r²SCAN+rVV10 predicts that C8H6FNO (P21) has an E$_{f}$ of -0.28 eV atom⁻¹.

r²SCAN with HSE06 band edges predicts that crystalline V3Ti on amorphous ZrO2 with 2 O/nm² between them (remark: a learned potential made the glass; doubtful) has a hole injection barrier of 4.181 eV.